Simulation summary

DFT (PBEsol) predicts that Ru$_{3}$CuAl$_{2}$ (space group P4/mmm, no. 123) has a volume of the conventional unit cell of 77.73 Å³, a number of formula units Z of 1 and a volume per atom of 12.95 Å³.
vdW-DF2 predicts that BaGeAs$_{2}$O$_{8}$ (space group C2/m, no. 12) has a cell volume (24 atoms) of 363.7 Å³.
AM05+U predicts that Ge3TiO8 (space group Cmmm) (remark: doubtful: it relaxed to a cell whose proportions differ from the given one's by over 8%) has a unit cell volume of 229.9 Å³, a number of atoms in the cell of 24 and a volume per atom of 9.578 Å³.
DFT (PBEsol) gives rock-salt TaC (space group Fm-3m) a unit cell volume of 87.46 Å³, a number of formula units Z of 4 and a volume per atom of 10.93 Å³.
r²SCAN+rVV10 gives AgAu2BiO (space group P21/c) a unit cell volume (60 atoms) of 1098 Å³.
HSE06 hybrid DFT predicts that Co$_{5}$Ti$_{6}$ (space group Immm, no. 71) has a unit cell volume of 296.3 Å³ and a number of formula units Z of 2.
EAM (force field) gives CoAuAg2 (space group R3m) a conventional cell volume (hexagonal axes, 12 atoms) of 187.2 Å³ and a volume per atom of 15.60 Å³.
r2SCAN meta-GGA gives ThOs$_{2}$Al$_{2}$B (space group P4/mmm, no. 123) a volume of the conventional unit cell of 98.94 Å³ and a number of formula units Z of 1.
r2SCAN meta-GGA gives NaCuMn$_{3}$Se$_{4}$ (space group P-43m, no. 215) a cell volume V of 218.7 Å³ and a number of atoms in the cell of 9.
Stillinger-Weber (force field) predicts that 9R-ZnS has a unit cell volume (hexagonal axes) of 355.5 Å³ and a number of atoms in the cell of 18.
r²SCAN-L gives Zr$_{3}$SnO$_{8}$ (space group P-43m, no. 215) a cell volume V (12 atoms) of 135.6 Å³.
PET-OMAD-S (machine-learned potential) gives HfTi$_{3}$CN (space group Amm2, no. 38) a conventional cell volume of 158.3 Å³ and a number of formula units Z of 2.
r2SCAN meta-GGA predicts that ZrHf$_{7}$Si$_{8}$ (space group Pmmm, no. 47) has a unit cell volume of 281.8 Å³ and a number of atoms in the cell of 16.
DFT-LDA predicts that ZrCu$_{2}$Zn (space group Fm-3m, no. 225) has a cell volume of 217.6 Å³ and a number of formula units Z of 4.
DFT (PBE) gives lithium palladium iodide (Li₂PdI₆) (space group I4/mmm) a volume of the conventional unit cell of 654.2 Å³ and a number of atoms in the cell of 18.
r2SCAN meta-GGA predicts that ZrNiGe2 (space group P4/nmm) has a unit cell volume of 129.3 Å³, a number of atoms in the cell of 8 and a volume per atom of 16.16 Å³.